Computed values

Al7P2As3Sb2 (R3m) (-3% biaxial strain in the (10-10) plane) was studied in PBEsol, where its lowest q = 0 optical phonon frequency ν_opt (minus sign if imaginary) equals 30.28 cm-1.
A S-on-Zn antisite defect in ordered ZnSe0.2S0.8 (I-4m2, No. 119) (4e site (0, 0, 0.2)) was studied in r2SCAN with HSE06 band edges, where its ZPL energy for hole capture by the -1 charge state equals 1.93 eV, its Franck–Condon shift for hole capture at charge -1 equals 1.07 eV, its vertical emission energy for radiative hole capture by the -1 state equals 0.86 eV and its emission linewidth at 300 K for hole capture by the -1 charge state equals 0.56 eV.